{"compound": "tetragonal TiNbMoPd", "space_group": "P4mm, #99", "method": "DFT (r2SCAN)", "E_f [eV/atom]": -0.3}
{"compound": "triclinic C12H9Cl3N2Sn", "space_group": "P-1, #2", "method": "r2SCAN+rVV10", "E_f [eV/atom]": -0.1}